[DFT (r2SCAN)] K4Bi2O5 (P-1): incompressibility = 31 GPa
[DFT (r2SCAN)] La2CoNi (Amm2): mean La Bader volume = 26.2 Å³, mean Co Bader volume = 22.1 Å³, mean Ni Bader volume = 21.9 Å³
[DFT (r2SCAN)] K2PaTeO6 (P4mm): plasma frequency ωp = 1.83 eV, Fermi-surface rms average of vF = 3.74 ×10⁵ m/s, λ × ρ0 = 58.2 ×10⁻¹⁶ Ω m², ħω_p,min = 1.13 eV, largest principal plasma frequency = 2.74 eV, figure of merit ρλ along the optimal transport axis = 26.6 ×10⁻¹⁶ Ω m²
[DFT (r2SCAN)] CsHf2Zr3N6 (P-3m1): incompressibility = 176 GPa
[DFT (r2SCAN)] SrHfRh2 (P4/mmm): worst-axis ρ0λ = 19.1 ×10⁻¹⁶ Ω m²
[DFT (r2SCAN)] Sr2Pd3AuGa4 (P-4m2): length of lattice vector a = 4.486 Å, length of lattice vector c = 10.10 Å
[DFT (r2SCAN)] Tl2F5 (C2/c): width of the energy range where the principal components of Re ε differ in sign = 0.07 eV, mean ε2 over 800–2500 nm (interband only, no Drude term) = 0.91
[DFT (r2SCAN)] Mo57N24Zn19 glass (remark: a learned potential made the glass): density = 8.695 g/cc, mean coordination number (MCN) = 10.46, mean bond length ⟨d⟩ = 2.676 Å, energy of formation = -0.025 eV/atom
[BEEF-vdW] Ni3Al5 (Cmmm) (remark: doubtful: it includes the strain energy of another functional's geometry): E_form = -0.43 eV/atom
[DFT (r2SCAN)] Ru2ZrSi (Cmcm): ⟨q_Bader⟩(Ru) = -0.94 e, ⟨q_Bader⟩(Zr) = 1.65 e, ⟨q_Bader⟩(Si) = 0.22 e
[DFT (r2SCAN)] FrSb(PO4)2 (P-3): electric field gradient Vzz at Fr = 11.0 ×10²¹ V/m², ηQ(Fr) = 0.00, electric field gradient Vzz at Sb = -0.099 ×10²¹ V/m², ηQ(Sb) = 0.00, magnitude of the Sb quadrupole coupling constant = 1.30 MHz, highest NQR transition frequency for Sb = 0.389 MHz
[r²SCAN, Reuss's bound at 300 K] Hf3TiNi2 (Fd-3m): r2SCAN Reuss-averaged bulk modulus at room temperature = 132.1 GPa